Au1 Li1 Po1 [F-43m] / r2SCAN / energy above hull 9 meV/atom / cohesive energy 2.89 eV/atom / states at Fermi level 0.10 per eV per atom / unenhanced Sommerfeld coefficient 0.69 mJ/(mol K²) / density 9.41 g/cm³ / formation energy with spin-orbit coupling -0.454 eV/atom